{"compound": "In3AlAs2Sb2", "space_group": "P-4m2", "method": "MACE-MPA-0 (machine-learned potential)", "cell volume V [Å³]": 246.9, "number of formula units Z": 1}
{"compound": "copper selenide (Cu2Se3)", "space_group": "P6_3/mmc", "method": "r2SCAN+rVV10", "cell volume V (Z = 2) [Å³]": 180.5}